Formula; Space group; Theory; Cell volume (20 atoms) [Å³]
monoclinic AlCo; No. 12; PET-OMat-S (machine-learned potential); 256.3